Q: What does DFT (r2SCAN) give for Y2NiIr3Ga4 (P-4m2)?
A: The resistivity times mean free path along worst axis is 27.1 ×10⁻¹⁶ Ω m².

Task: estimate the DFT (r2SCAN) result for Zr3NiRh2 (Cmmm).
Answer: resistivity times mean free path along worst axis 9.69 ×10⁻¹⁶ Ω m²